First-principles data

BiMgO(AsO4) in P-1, No. 2 by DFT-r2SCAN => distance to the next valence band 0.38 eV
Al2BiP in I-42d, No. 122 by r²SCAN+rVV10 and r²SCAN => strongest infrared line 413 cm-1, strongest infrared line's intensity 716 km/mol, total infrared intensity 1721 km/mol, highest polar longitudinal frequency 445 cm-1
gamma′-Ni4N, -2.4% biaxial strain in the (001) plane by PET-OMat-S (machine-learned potential) => lowest optical phonon at the zone centre (negative if imaginary) 47.98 cm⁻¹
film of cubic LiZn(110) on orthorhombic Y3GaO6(110) by r²SCAN+rVV10 (remark: this method failed a lab check: work of separation) => work of separation 1.19 J/m²
TeSe2 in C2, No. 5, -1% uniaxial strain along [010] by HSE06+D3 => lowest optical phonon at the zone centre (negative if imaginary) 96.35 cm⁻¹
LaNiSb in P63/mmc by DFT-r2SCAN => resistivity times mean free path along worst axis 87.3 ×10⁻¹⁶ Ω m²
Li3Ni2F7 in Cmc2_1, No. 36 by r²SCAN+U => energy above hull 25 meV/atom, density 3.80 g/cm³
MgCd7Te8 in F-43m, Te 3d5/2 core level by DFT-HSE06 => binding energy from the valence band top 568.77 eV
TbDyS2Cl2 in Pmm2, No. 25 by r²SCAN+rVV10 shifted to the HSE06 gap => refractive index at 589 nm (along a) 2.17, refractive index at 589 nm (along b) 2.29, refractive index at 589 nm (along c) 2.07
RaPd(SeO3)2 in C2/c, No. 15 by DFT-r2SCAN => volume 18.0 Å³ per atom
C12H8N2O5 in C2/c, No. 15 by r²SCAN+rVV10 => distance to the next valence band 0.29 eV
Hf4AuC2 in Cmcm, No. 63 by DFT-r2SCAN => volume 16.1 Å³ per atom
Hf3TaC2N2 in R-3m, No. 166 by PET-OMat-S (machine-learned potential) => shear modulus (Hill average) 160.6 GPa, Young's modulus (Hill average) 399.9 GPa, elastic constant C11 467.1 GPa, elastic constant C12 142.5 GPa, elastic constant C13 174.5 GPa, elastic constant C33 439.0 GPa
Sc4Bi3Te in Cmmm, No. 65 by r²SCAN+rVV10 => vibrational free energy (50 K) 24 meV/atom, vibrational free energy (100 K) 18 meV/atom, vibrational free energy (200 K) -7 meV/atom, vibrational free energy (298 K) -43 meV/atom, vibrational free energy (600 K) -196 meV/atom, vibrational free energy (1000 K) -460 meV/atom
La2NiSi in Amm2, No. 38 by DFT-r2SCAN => volume 24.2 Å³ per atom
Mg4InSn3 in Pmmm, No. 47 by DFT-r2SCAN => bulk modulus 50 GPa